Computed values

We ran r²SCAN on Sr32HfV7N32 [No. 1] (remark: the magnetic order is undecided) and found that its total magnetic moment is 1.00 μB per formula unit.
When Rb2V2Sb2O7 [No. 164] is calculated with PBE+U, the total magnetic moment is 0.00 μB per formula unit.
When Fe2ON [No. 8] is calculated with r2SCAN+rVV10, the total magnetic moment is 0.00 μB per formula unit.
When Eu3In2P4 [No. 58] is calculated with B3LYP, the total magnetic moment is 21.00 μB per formula unit.
We ran MS-B86bl on DyHgPb [No. 216] (remark: another spin order may be lower) and found that its total magnetic moment is 4.49 μB per formula unit.
We ran PBEsol on Sr2MnCoO6 [No. 123] (remark: other calculations of this phase find no net moment) and found that its total magnetic moment is 5.21 μB per formula unit.
We ran r²SCAN on Y3AgGa3 [No. 12] (remark: the magnetic order is undecided) and found that its total magnetic moment is 0.00 μB per formula unit.
When Cs2MnF3 [No. 12] is calculated with r2SCAN+U, the total magnetic moment is 0.00 μB per formula unit.